r2SCAN gives Cu3VTe3Se in R3m a density-of-states mass of the electrons of 4.599 mₑ, an electron mass in the lightest direction of 2.20 mₑ, an electron mass in the heaviest direction of 2.25 mₑ, an electrons' distance to the next band at their edge of 0.26 eV, a density-of-states mass of the holes of 0.461 mₑ and a hole mass in the lightest direction of 0.411 mₑ.

r2SCAN+rVV10 gives CrCl2 in Pnnm a density-of-states mass of the electrons of 15.62 mₑ, an electron mass in the lightest direction of 1.37 mₑ, an electrons' distance to the next band at their edge of 0.04 eV, a density-of-states mass of the holes of 12.93 mₑ, a hole mass in the lightest direction of 6.79 mₑ and a hole mass in the heaviest direction of 18.87 mₑ.

r2SCAN+rVV10 predicts that trigonal cesium bismuth bromide in P3̄m1, no. 164 has a density-of-states mass of the electrons of 0.43 mₑ, an electron mass in the lightest direction of 0.34 mₑ, an electron mass in the heaviest direction of 0.74 mₑ, an electrons' distance to the next band at their edge of 0.79 eV, a density-of-states mass of the holes of 3.32 mₑ and a hole mass in the lightest direction of 0.64 mₑ.

r2SCAN predicts that rhombohedral F6 Ta1 Tl1 in R3̄, no. 148 has a density-of-states mass of the electrons of 14.10 mₑ, an electron mass in the lightest direction of 6.61 mₑ, an electron mass in the heaviest direction of 12.28 mₑ, an electrons' distance to the next band at their edge of 0.15 eV, a density-of-states mass of the holes of 1.67 mₑ and a hole mass in the lightest direction of 1.77 mₑ.

r2SCAN+rVV10 predicts that orthorhombic As5 Ga7 I2 Se2 in Imm2, no. 44 has a density-of-states mass of the electrons of 0.14 mₑ, an electron mass in the lightest direction of 0.11 mₑ, an electron mass in the heaviest direction of 0.21 mₑ, an electrons' distance to the next band at their edge of 0.60 eV, a density-of-states mass of the holes of 1.51 mₑ and a hole mass in the lightest direction of 0.32 mₑ.

r2SCAN predicts that rhombohedral Ga1 O2 Tl1 in R32, no. 155 has a density-of-states mass of the electrons of 3.78 mₑ, an electron mass in the lightest direction of 0.45 mₑ, an electron mass in the heaviest direction of 4.11 mₑ, an electrons' distance to the next band at their edge of 1.91 eV, a density-of-states mass of the holes of 1.91 mₑ and a hole mass in the lightest direction of 0.70 mₑ.

r2SCAN gives orthorhombic Mg1 Si1 Sr1 in Pnma, no. 62 a density-of-states mass of the electrons of 0.66 mₑ, an electron mass in the lightest direction of 0.14 mₑ, an electron mass in the heaviest direction of 1.04 mₑ, an electrons' distance to the next band at their edge of 0.40 eV, a density-of-states mass of the holes of 0.61 mₑ and a hole mass in the lightest direction of 0.35 mₑ.

r2SCAN+D4 gives GaGe2As in R3m a density-of-states mass of the electrons of 0.43 mₑ, an electrons' least distance to the next band, among the states near their edge of 0.21 eV, an electron mass in the lightest direction of 0.14 mₑ, an electron mass in the heaviest direction of 0.20 mₑ, an electrons' distance to the next band at their edge of 0.70 eV and a density-of-states mass of the holes of 0.75 mₑ.

r2SCAN+rVV10 gives cubic Cl6 K2 Si1 in Fm3̄m, no. 225 a density-of-states mass of the electrons of 0.52 mₑ, an electron mass in the lightest direction of 0.53 mₑ, an electron mass in the heaviest direction of 0.53 mₑ, an electrons' distance to the next band at their edge of 3.03 eV, a density-of-states mass of the holes of 6.98 mₑ and a hole mass in the lightest direction of 1.82 mₑ.

r2SCAN+D4 gives orthorhombic B1 C2 N1 in P222₁, no. 17 a density-of-states mass of the electrons of 0.43 mₑ, an electrons' least distance to the next band, among the states near their edge of 0.78 eV, an electron mass in the lightest direction of 0.30 mₑ, an electron mass in the heaviest direction of 0.56 mₑ, an electrons' distance to the next band at their edge of 0.87 eV and a density-of-states mass of the holes of 0.47 mₑ.

r2SCAN gives cubic H1 Na3 Te1 in Pm3̄m, no. 221 a density-of-states mass of the electrons of 1.20 mₑ, an electron mass in the lightest direction of 0.39 mₑ, an electron mass in the heaviest direction of 0.39 mₑ, an electrons' distance to the next band at their edge of 1.94 eV, a density-of-states mass of the holes of 3.47 mₑ and a hole mass in the lightest direction of 0.86 mₑ.

r2SCAN predicts that trigonal As1 Hg1 O3 in P3̄1m, no. 162 has a density-of-states mass of the electrons of 0.23 mₑ, an electron mass in the lightest direction of 0.15 mₑ, an electron mass in the heaviest direction of 0.29 mₑ, an electrons' distance to the next band at their edge of 3.77 eV, a density-of-states mass of the holes of 1.64 mₑ and a hole mass in the lightest direction of 0.37 mₑ.

r2SCAN+D4 predicts that orthorhombic Br1 Cu1 Hg1 Se1 in Pmma, no. 51 has a density-of-states mass of the electrons of 0.35 mₑ, an electrons' least distance to the next band, among the states near their edge of 0.70 eV, an electron mass in the lightest direction of 0.25 mₑ, an electron mass in the heaviest direction of 0.55 mₑ, an electrons' distance to the next band at their edge of 0.82 eV and a density-of-states mass of the holes of 2.77 mₑ.

r2SCAN+rVV10 gives In3AsSe3 in P63mc a density-of-states mass of the electrons of 0.15 mₑ, an electron mass in the lightest direction of 0.12 mₑ, an electron mass in the heaviest direction of 0.19 mₑ, an electrons' distance to the next band at their edge of 0.65 eV, a density-of-states mass of the holes of 2.56 mₑ and a hole mass in the lightest direction of 0.30 mₑ.

r2SCAN+rVV10 predicts that hexagonal Ba2 Mn2 O1 Sb2 in P6₃/mmc, no. 194 has a density-of-states mass of the electrons of 1.02 mₑ, an electron mass in the lightest direction of 0.39 mₑ, an electron mass in the heaviest direction of 1.14 mₑ, an electrons' distance to the next band at their edge of 0.00 eV, a density-of-states mass of the holes of 1.85 mₑ and a hole mass in the lightest direction of 0.65 mₑ.

r2SCAN+rVV10 gives RhSbS in P213 a density-of-states mass of the electrons of 6.77 mₑ, an electron mass in the lightest direction of 2.27 mₑ, an electron mass in the heaviest direction of 2.27 mₑ, an electrons' distance to the next band at their edge of 0.22 eV, a density-of-states mass of the holes of 2.39 mₑ and a hole mass in the lightest direction of 0.46 mₑ.

r2SCAN predicts that cubic indium(I) bromide in Fm3̄m, no. 225 has a density-of-states mass of the electrons of 0.72 mₑ, an electron mass in the lightest direction of 0.29 mₑ, an electron mass in the heaviest direction of 0.29 mₑ, an electrons' distance to the next band at their edge of 2.03 eV, a density-of-states mass of the holes of 0.73 mₑ and a hole mass in the lightest direction of 0.30 mₑ.

r2SCAN+U predicts that InCrO3 in R3c has a density-of-states mass of the electrons of 0.26 mₑ, an electrons' least distance to the next band, among the states near their edge of 0.38 eV, an electron mass in the lightest direction of 0.39 mₑ, an electron mass in the heaviest direction of 0.43 mₑ, an electrons' distance to the next band at their edge of 0.49 eV and a density-of-states mass of the holes of 5.48 mₑ.

r2SCAN+D4 gives WS4 in C2 a density-of-states mass of the electrons of 1.63 mₑ, a density-of-states mass of the holes of 1.93 mₑ, a holes' least distance to the next band, among the states near their edge of 0.31 eV, a hole mass in the heaviest direction of 19.79 mₑ and a holes' distance to the next band at their edge of 0.35 eV.

r2SCAN predicts that wurtzite-derived β-copper gallium oxide has a density-of-states mass of the electrons of 0.88 mₑ, an electron mass in the lightest direction of 0.44 mₑ, an electron mass in the heaviest direction of 1.21 mₑ, an electrons' distance to the next band at their edge of 3.55 eV, a density-of-states mass of the holes of 19.74 mₑ and a hole mass in the lightest direction of 11.83 mₑ.

r2SCAN+rVV10 gives Mg3Ga4Se4S5 in P-3m1 a density-of-states mass of the electrons of 0.20 mₑ, an electron mass in the lightest direction of 0.15 mₑ, an electron mass in the heaviest direction of 0.48 mₑ, an electrons' distance to the next band at their edge of 0.25 eV, a density-of-states mass of the holes of 5.05 mₑ and a hole mass in the lightest direction of 1.61 mₑ.

r2SCAN+rVV10 predicts that Sn2SiS4 in P2/c has a density-of-states mass of the electrons of 1.06 mₑ, an electron mass in the lightest direction of 0.42 mₑ, an electron mass in the heaviest direction of 1.33 mₑ, an electrons' distance to the next band at their edge of 0.71 eV, a density-of-states mass of the holes of 1.25 mₑ and a hole mass in the lightest direction of 0.18 mₑ.

r2SCAN+rVV10 predicts that tetragonal Cs1 I5 Sn2 in I4/mcm, no. 140 has a density-of-states mass of the electrons of 0.89 mₑ, an electron mass in the lightest direction of 0.21 mₑ, an electrons' distance to the next band at their edge of 0.77 eV, a density-of-states mass of the holes of 3.97 mₑ, a hole mass in the lightest direction of 1.25 mₑ and a hole mass in the heaviest direction of 3.62 mₑ.

r2SCAN gives InBO3 in Pnnm a density-of-states mass of the electrons of 0.44 mₑ, an electron mass in the lightest direction of 0.39 mₑ, an electron mass in the heaviest direction of 0.49 mₑ, an electrons' distance to the next band at their edge of 1.44 eV, a density-of-states mass of the holes of 4.21 mₑ and a hole mass in the lightest direction of 1.06 mₑ.

r2SCAN+rVV10 gives orthorhombic Ca1 Si1 Sr1 in Pnma, no. 62 a density-of-states mass of the electrons of 0.38 mₑ, an electron mass in the lightest direction of 0.13 mₑ, an electron mass in the heaviest direction of 0.79 mₑ, an electrons' distance to the next band at their edge of 0.82 eV, a density-of-states mass of the holes of 1.91 mₑ and a hole mass in the lightest direction of 0.43 mₑ.